compound  space group  functional  result
RuZr6Te2  P-62m  PBEsol with spin–orbit coupling  electron phonon coupling lambda 0.57; three lowest branches share of lambda 30 %; superconducting temperature 1.8 K; superconducting temperature anisotropic 2.0 K; superconducting temperature by McMillan's formula 2.0 K; superconducting temperature by Allen and Dynes formula 2.1 K
2H-AgNiO2  P63/mmc  GGA-PBEsol  electron phonon coupling lambda (carriers by spin, minority) 1.29; transport electron phonon coupling (carriers by spin, minority) 1.15